Simulation summary

Formula & Symmetry & Theory & ΔE$_{g}$ (smallest vertical gap minus band gap, HSE06 with SOC) [eV] & E$_{g}$(HSE06) − E$_{g}$(HSE06+SOC) [eV] \\
\hline
In2Se3 & R3m & HSE06 with spin-orbit coupling & 0.07 & 0.05 \\
orthorhombic GeSe & Cmc2$_{1}$ & HSE06 with spin-orbit coupling & 0.00 & 0.02 \\
cubic cesium lead oxide Cs$_{2}$Pb$_{2}$O$_{3}$ & I2$_{1}$3 & HSE06 with spin-orbit coupling & 0.00 & 0.63 \\